- CrF2 (P21/c, distorted rutile, for Cr): ordered moment (experimental) 4 μB
- NdFe4P12 (for Nd, 1.5 K): ordered moment (experimental) 1.6 μB
- Ho2O2Se (P-3m1, for Ho, 1.5 K): ordered moment (experimental) 9.3 μB
- USb (for U): ordered moment (experimental) 2.8 μB